First-principles data

NbCo5 (Cmmm) was studied in PBEsol+DMFT, where its electronic specific-heat coefficient γ equals 58.248 mJ/(mol K²).

Within PBEsol+DMFT, AlCo₂Pt (I-4m2) is found to have an electronic specific-heat coefficient γ of 40.36 mJ/(mol K²).

Within PBEsol+DMFT, the (110) surface of L21 InPd₂Zr (4.6 Å film) is found to have an electronic specific-heat coefficient γ of 7.640 mJ/(mol K²).

LaCr2Ge2C (P4/mmm) was studied in PBEsol+DMFT, where its electronic specific-heat coefficient γ equals 22.806 mJ/(mol K²).

ordered Zr₀.₅Ti₀.₅Co (Fm-3m) (-2.4% biaxial strain in the (111) plane, other dimensions held) was studied in PBEsol+DMFT, where its electronic specific-heat coefficient γ equals 9.254 mJ/(mol K²).

MgCoIrSn (F-43m) (-3% biaxial strain in the (110) plane) was studied in PBEsol+DMFT, where its electronic specific-heat coefficient γ equals 10.600 mJ/(mol K²).

Ta2Ru3VN6 (P-6m2) was studied in PBEsol+DMFT, where its electronic specific-heat coefficient γ equals 27.00 mJ/(mol K²).

Heusler AlNi₂Ta was studied in PBEsol+DMFT, where its electronic specific-heat coefficient γ equals 5.504 mJ/(mol K²). As measured, it has a Sommerfeld coefficient of 10.008 mJ/(mol K²) (Heusler).

Within PBEsol+DMFT, Co₂C (Pnnm) (-0.8% uniaxial strain along [001]) is found to have an electronic specific-heat coefficient γ of 9.603 mJ/(mol K²).

MoAgP₂S₆ (P2/c) was studied in PBEsol+DMFT, where its electronic specific-heat coefficient γ equals 6.13 mJ/(mol K²).

Within PBEsol+DMFT, ordered Ti₀.₅Zr₀.₅Zn (P4/mmm) is found to have an electronic specific-heat coefficient γ of 0.812 mJ/(mol K²).

TiSc₂Mg₂ (I4/mmm) was studied in PBEsol+DMFT, where its electronic specific-heat coefficient γ equals 11.170 mJ/(mol K²).

Within PBEsol+DMFT, Cr₆V₇ (R-3m) is found to have an electronic specific-heat coefficient γ of 50.83 mJ/(mol K²).

The (100) surface of Z-phase CrTaN (P4/nmm) (7.5 Å film) was studied in PBEsol+DMFT, where its electronic specific-heat coefficient γ equals 13.797 mJ/(mol K²).

Within PBEsol+DMFT, AlCu₆Ti₅ (Immm) (-0.8% biaxial strain in the (010) plane) is found to have an electronic specific-heat coefficient γ of 64.73 mJ/(mol K²).

Within PBEsol+DMFT, CoCuAl (P3m1) is found to have an electronic specific-heat coefficient γ of 22.926 mJ/(mol K²).

Mn₂GeAl (P4/mmm) was studied in PBEsol+DMFT, where its electronic specific-heat coefficient γ equals 36.368 mJ/(mol K²).

CoAuCu (P3m1) was studied in PBEsol+DMFT, where its electronic specific-heat coefficient γ equals 91.92 mJ/(mol K²).

Within PBEsol+DMFT, TaW2Ru2 (I4/mmm) is found to have an electronic specific-heat coefficient γ of 13.575 mJ/(mol K²).

Within PBEsol+DMFT, Co6NiPd (Pm) is found to have an electronic specific-heat coefficient γ of 143.76 mJ/(mol K²).

Within PBEsol+DMFT, TaV (Cmmm) (on the lattice of VMo) is found to have an electronic specific-heat coefficient γ of 9.362 mJ/(mol K²).

MgNiGaO4 (Imma) (+0.5% biaxial strain in the (100) plane) was studied in PBEsol+DMFT, where its electronic specific-heat coefficient γ equals 26.936 mJ/(mol K²).

CuAl2-type NiTa₂ (I4/mcm) was studied in PBEsol+DMFT, where its electronic specific-heat coefficient γ equals 7.809 mJ/(mol K²).

RhCo₂Ti (P4/mmm) was studied in PBEsol+DMFT, where its electronic specific-heat coefficient γ equals 17.056 mJ/(mol K²).